Q: What does DFT (PBE) give for SnPb<sub>4</sub>Si [P3m1]?
A: The volume of the conventional unit cell is 454.6 Å³, the number of formula units Z is 2 and the volume per atom is 37.89 Å³.

Task: estimate the r2SCAN meta-GGA result for IrAl<sub>4</sub> [R-3m].
Answer: unit cell volume (hexagonal axes) 229.1 Å³ and number of formula units Z 3

Q: What does r2SCAN meta-GGA give for BaLuAgSe<sub>3</sub> [Cmcm]?
A: The unit-cell volume (24 atoms) is 637.2 Å³ and the volume per atom is 26.55 Å³.

Q: What does PET-OMat-S (machine-learned potential) give for Ta<sub>3</sub>Ga [Cmmm]?
A: The conventional cell volume (Z = 2) is 140.8 Å³.

Q: What does r2SCAN+U+rVV10 give for MgV<sub>2</sub>O<sub>5</sub> [Cmcm]?
A: The cell volume V (Z = 4) is 400.3 Å³ and the volume per atom is 12.51 Å³.

Q: What does DFT (PBEsol) give for Co2Cu [P-3m1]?
A: The cell volume is 32.13 Å³ and the number of atoms in the cell is 3.

Task: estimate the vdW-DF-cx result for Nd<sub>3</sub>Ga<sub>3</sub>Ge<sub>2</sub>O<sub>10</sub>S<sub>3</sub> [P-62c].
Answer: unit cell volume 638.4 Å³ and number of atoms in the cell 42

Q: What does PET-OMat-S+D3(BJ) (machine-learned potential) give for α-Li<sub>2</sub>O?
A: The cell volume V (12 atoms) is 92.50 Å³.

Q: What does PBEsol+D3 give for Mg2Zn3STe4 [R3m]?
A: The unit cell volume (hexagonal axes) is 834.6 Å³ and the number of formula units Z is 3.

Task: estimate the DFT (PBEsol) result for MgZn<sub>5</sub>S<sub>2</sub>Se<sub>3</sub>Te [Pm].
Answer: volume of the unit cell (12 atoms) 273.2 Å³

Q: What does DFT (PBE) give for B2 HfRu [Pm-3m] (remark: doubtful)?
A: The conventional cell volume is 34.05 Å³, the number of atoms in the cell is 2 and the volume per atom is 17.03 Å³.

Task: estimate the r2SCAN+rVV10 result for MgZn<sub>4</sub>Se<sub>3</sub>Te<sub>2</sub> [R3m].
Answer: unit cell volume (hexagonal axes, 30 atoms) 765.4 Å³ and volume per atom 25.51 Å³